{"compound": "CoPdF6", "space_group": "R-3", "method": "r2SCAN+U", "magnetic moment per formula unit [μB]": 3.00}
{"compound": "full-Heusler FeCo2Ga", "method": "optB86b-vdW", "magnetic moment per formula unit [μB]": 5.00}
{"compound": "CsMn(SCN)3", "space_group": "P2_1/c", "method": "DFT-r2SCAN", "magnetic moment per formula unit [μB]": 0.00}
{"compound": "NiMn2TaO6", "space_group": "P1", "method": "DFT-r2SCAN", "remark": "the magnetic order is undecided", "magnetic moment per formula unit [μB]": 0.00}
{"compound": "Cu3Zn2O5", "space_group": "P2/m", "method": "DFT-r2SCAN", "remark": "the magnetic order is undecided", "magnetic moment per formula unit [μB]": 1.0}
{"compound": "In3GaN4", "space_group": "Cm", "method": "DFT-HSE06", "magnetic moment per formula unit [μB]": 0.00}
{"compound": "Ba4Mo5O15", "space_group": "P4/m", "method": "DFT-PBEsol", "magnetic moment per formula unit [μB]": 0.00}
{"compound": "Fe5Rh4Ni", "space_group": "P4/m", "method": "DFT-PBEsol", "remark": "another spin order may be lower", "magnetic moment per formula unit [μB]": 20.24}
{"compound": "RhCo", "space_group": "P-6m2", "method": "RPBE", "magnetic moment per formula unit [μB]": 2.54}
{"compound": "Chevrel phase Mo6FeSe8", "method": "DFT-PBE", "remark": "another spin order may be lower", "magnetic moment per formula unit [μB]": 3.55}
{"compound": "KLaF4", "space_group": "I4_1/amd", "method": "DFT-PBE", "magnetic moment per formula unit [μB]": 0.00}
{"compound": "Y2ScN3", "space_group": "C2/c", "method": "DFT-HSE06", "magnetic moment per formula unit [μB]": 0.00}
{"compound": "Ba2ErPO6", "space_group": "Fm-3m", "method": "OFR2", "remark": "another spin order may be lower", "magnetic moment per formula unit [μB]": 3.0}
{"compound": "CaZrN2", "space_group": "R-3m", "method": "DFT-r2SCAN", "magnetic moment per formula unit [μB]": 0.00}
{"compound": "Ta2Co", "space_group": "I4/mcm", "method": "DFT-r2SCAN", "magnetic moment per formula unit [μB]": 0.00}
{"compound": "MoVPt2Se8", "space_group": "P2", "method": "rev-vdW-DF2", "remark": "another spin order may be lower", "magnetic moment per formula unit [μB]": 0.63}
{"compound": "SrNi2As4", "space_group": "I4/mmm", "method": "DFT-r2SCAN", "magnetic moment per formula unit [μB]": 0.00}
{"compound": "SrGaSnH", "space_group": "P3m1", "method": "DFT-r2SCAN", "magnetic moment per formula unit [μB]": 0.00}
{"compound": "SnGeS2", "space_group": "Pmn21", "method": "rev-vdW-DF2", "magnetic moment per formula unit [μB]": 0.00}
{"compound": "SrAlO(BO3)", "space_group": "P2_12_12_1", "method": "DFT-r2SCAN", "magnetic moment per formula unit [μB]": 0.00}
{"compound": "Ti3CoNi2", "space_group": "P-3m1", "method": "DFT-r2SCAN", "magnetic moment per formula unit [μB]": 1.34}
{"compound": "LaMgSb", "space_group": "I4/mmm", "method": "DFT-r2SCAN", "magnetic moment per formula unit [μB]": 0.00}
{"compound": "MgP2O5F2", "space_group": "Fdd2", "method": "DFT-PBE", "magnetic moment per formula unit [μB]": 0.00}
{"compound": "Co2Nb3Ge4", "space_group": "C2/m", "method": "BEEF-vdW", "remark": "another spin order may be lower", "magnetic moment per formula unit [μB]": 1.02}
{"compound": "CuAu3Te4", "space_group": "P-43m", "method": "r2SCAN+rVV10", "magnetic moment per formula unit [μB]": 0.00}
{"compound": "LaZr2TiN5", "space_group": "Pnma", "method": "DFT-r2SCAN", "magnetic moment per formula unit [μB]": 0.00}
{"compound": "V2CO", "space_group": "P4/mmm", "method": "DFT-r2SCAN", "remark": "not the ground state; doubtful", "magnetic moment per formula unit [μB]": 1.23}
{"compound": "Ba3Pb2Ta2O12", "space_group": "P4/mmm", "method": "DFT-r2SCAN", "magnetic moment per formula unit [μB]": 0.00}
{"compound": "K2Zn2MnS4", "space_group": "C2/m", "method": "DFT-r2SCAN", "magnetic moment per formula unit [μB]": 0.00}
{"compound": "Cs2AgCoF6", "space_group": "Fm-3m", "method": "r2SCAN+rVV10", "magnetic moment per formula unit [μB]": 0.00}
{"compound": "Li5Fe3Si2O10", "space_group": "P1", "method": "r2SCAN+U", "remark": "the magnetic order is undecided", "magnetic moment per formula unit [μB]": 0.00}
{"compound": "Ti2VC2", "space_group": "C2/m", "method": "DFT-r2SCAN", "magnetic moment per formula unit [μB]": 0.00}